Calculated properties

With r2SCAN, we obtain for Ca2Rh2InSn3 (No. 8) an interband ε2 (3 eV) of 11 and an interband ε2 (5 eV) of 7.8.

With r2SCAN, we obtain for LiAc2TaS6 (No. 148) an electron effective mass of 0.87 m_e.

With r2SCAN, we obtain for Ba2GaNbO6 (No. 225) (evaluated at temperature T = 600 K) a frequency below which heat is carried (50%) of 82 cm-1 and a frequency below which heat is carried (90%) of 305 cm-1.

With HSE06, we obtain for the interface of CoSi2(111) on Si(111), type A (remark: an idealized interface; the same calculation in r2SCAN failed its lab check) an electron barrier of 0.30 eV and a hole barrier of 0.86 eV.

With HSE06 with spin–orbit coupling, we obtain for ZnInAsTe (R3m) a undoped conductivity over relaxation time (600 K) of 0.0012 ×10¹⁸ per Ω m s and a undoped conductivity over relaxation time (900 K) of 0.029 ×10¹⁸ per Ω m s.

Calculations on BaMn(SeO4)2 (No. 148) (evaluated at temperature T = 600 K) with r2SCAN+U yield a median free path (heat carriers) of 4.2 nm, a median speed (heat carriers) of 2.1 km/s and a median lifetime (heat carriers) of 1.6 ps.

With r2SCAN, we obtain for the (111) face of MnCu7 (No. 225) (outermost layer MnCu3, subsurface 4 Cu) a work function of 4.58 eV.

Calculations on Zr2VPtN (No. 123) with r2SCAN yield a sizes of spin moments (with spin-orbit coupling, V) of 1.44 μB.

Calculations on Cd2Sn2AsP3 (No. 5) with r2SCAN with spin–orbit coupling (remark: The undoped crystal's own electrons and holes change the coefficient by 10 μV/K or more up to 10¹⁸ per cm³ at 900 K, and the second set's often at heavier doping and lower temperature too. Those values hang on the gap, and on giving electrons and holes the same relaxation time. r2SCAN usually makes a gap too narrow. HSE06 gives these bands a gap of 0.99 eV) yield a undoped conductivity over relaxation time (best conducting, 600 K) of 0.0084 ×10¹⁸ per Ω m s, a undoped conductivity over relaxation time (best conducting, 900 K) of 0.12 ×10¹⁸ per Ω m s, a undoped conductivity over relaxation time (second, 600 K) of 0.0077 ×10¹⁸ per Ω m s, a undoped conductivity over relaxation time (second, 900 K) of 0.11 ×10¹⁸ per Ω m s, a undoped conductivity over relaxation time (third, 600 K) of 0.0073 ×10¹⁸ per Ω m s and a undoped conductivity over relaxation time (third, 900 K) of 0.10 ×10¹⁸ per Ω m s.

With r2SCAN+U+rVV10, we obtain for In2CrF5 (No. 2) a magnetic moment of 0.38 μB/atom.

With r2SCAN, we obtain for BeCdSi2P4 (No. 82) a magnetic moment of 0.00 μB/atom.

Calculations on LiHg2InS4 (I-42m) with HSE06 yield a magnetic moment of 0.00 μB/atom.

Calculations on Zr6Sn2P (P-62m) with r2SCAN yield a calculated band gap with spin-orbit coupling of 0.00 eV.

With r2SCAN, we obtain for Zn3Al (No. 12) a states at the Fermi level per eV per atom of its element (Zn 3d) of 0.010 and a states at the Fermi level per eV per atom of its element (Al 3p) of 0.29.

Calculations on Au5Ga4 (No. 87) with r2SCAN yield a reflectance (450 nm) of 64 %, a reflectance (550 nm) of 65 %, a reflectance (633 nm) of 67 % and a reflectance (650 nm) of 67 %.

Calculations on Li2Ag5Cd5 (No. 12) with r2SCAN+rVV10 yield a density of 8.67 g/cm³, an energy above competing phases of 22 meV/atom, a cohesive energy of 2.27 eV/atom and a states at Fermi level of 0.26 per eV per atom.

With r2SCAN, we obtain for Mg2PSe (No. 65) a mean Bader basin volume (Mg) of 6.5 Å³, a mean Bader basin volume (P) of 32.7 Å³ and a mean Bader basin volume (Se) of 39.2 Å³.

With r2SCAN, we obtain for TbAu2Al2 (P4/nmm) a resistivity rise at 300 K of 0.35 % per K, a resistivity at 77 K of 3.7 μΩ cm, a resistivity of 8nm wire along best of three axes at 300 K of 28 μΩ cm, a current weighted mean free path at 300 K of 7.0 nm, a Drude lifetime at 300 K of 8.5 fs and an electronic thermal conductivity by Wiedemann Franz at 300 K of 40 W/(m K).

Calculations on La2Au5Al8Si2 (No. 65) with r2SCAN yield a colour CIELAB (L*) of 71, a colour CIELAB (a*) of 6, a colour CIELAB (b*) of 0.00 and a colour CIELAB (C*) of 6.

With r2SCAN, we obtain for YIrGa2 (Cmcm) a plasma frequency of 4.66 eV, a rms Fermi velocity of 5.06 ×10⁵ m/s, a resistivity times mean free path of 12.4 ×10⁻¹⁶ Ω m², a lowest plasma frequency of 4.15 eV, a highest plasma frequency of 5.34 eV and a resistivity times mean free path along best axis of 9.96 ×10⁻¹⁶ Ω m².

With r2SCAN+rVV10, we obtain for alpha-MnTe an electrons per atom (filled shells, Mn 3d) of 5.4, a band centre from the valence band top (filled shells, Mn 3d) of -3.61 eV, an electrons per atom (filled shells, Te 5s) of 1.9, a band centre from the valence band top (filled shells, Te 5s) of -11.67 eV, an electrons per atom (filled shells, Te 5p) of 4.9 and a band centre from the valence band top (filled shells, Te 5p) of -3.28 eV.

Calculations on hexagonal Pd2Ge (No. 189) with r2SCAN yield a formation energy of -0.52 eV/atom.

With a thermal average over PBEsol's bands (fitted to HSE06's, with spin-orbit coupling), we obtain for Cs3Au3As2 (No. 166) a holes' conductivity mass on HSE06's bands of 0.939 mₑ.

Calculations on C26H10N4S4 (P-1) with r2SCAN+rVV10 yield an energy above hull of 326 meV/atom, a cohesive energy of 5.60 eV/atom and a density of 1.66 g/cm³.

With PET-OMAD-S (machine-learned potential), we obtain for BePb2SSe2 (No. 164) a volume of 22.3 Å³/atom.

Calculations on InGa3Sb2As2 (No. 6) with r2SCAN yield a volume of 27.2 Å³/atom.

With r2SCAN, we obtain for Au8Al2Ge (No. 12) a quadrupole coupling size (Ge) of 35.0 MHz and a highest NQR line (Ge) of 5.81 MHz.

With HSE06, we obtain for NaTi4O8 (P-1) a calculated band gap of 1.04 eV.

Calculations on N on Ge's site in antifluorite Mg2Ge (Fm-3m) with HSE06 yield a transition level above valence band (+1/0) of 0.51 eV and a transition level below conduction band (+1/0) of 0.00 eV.

With MACE-MPA-0 (machine-learned potential), we obtain for Hf2V3Co (No. 166) a bulk modulus of 154 GPa.

With r2SCAN+rVV10 shifted to the HSE06 gap, we obtain for Sr2PbI6 (No. 12) a refractive index at 589 nm (at 37° from c) of 2.13, a refractive index at 589 nm (at 44° from a) of 2.16 and a refractive index at 589 nm (along b) of 2.18.

Calculations on Sc2CrSbO8 (Cmmm) with r2SCAN with spin–orbit coupling yield a spin magnetisation of 0.09 T.